Simulation summary

crystal, symmetry, functional, remark, M_tot [μB per formula unit]
orthorhombic Sr2(VO)3(SeO3)5, Pnma, revPBE, it relaxed far from the starting structure; in its own antiferromagnetic order, 0.00
Sc2RhIn, Fm-3m, r2SCAN, -, 0.00
AgHgO2, C2/m, r2SCAN, -, 0.00
orthorhombic Ba8Cu3Nb5O24, Amm2, r2SCAN, -, 0.00
orthorhombic SrVS3, Cmc21, r2SCAN, the magnetic order is undecided, 1.0
tetragonal Gd3AlO, P-4m2, r2SCAN, -, 0.00
Ba16O15Te, Im-3m, r²SCAN0, -, 0.00
A15 V3As, Pm-3n, r2SCAN, -, 0.00